Simulation summary

formula & symmetry & functional & ρ_ab (phonon-limited, 300 K) [μΩ·cm] & ρ_ph(300 K) along c [μΩ·cm] & e-ph coupling constant & average distance an electron travels between collisions at 300 K [nm] \\
\hline
BaMgCu2 & R-3m & DFT (r2SCAN) & 18.10 & 42.97 & 0.447 & 6.810 \\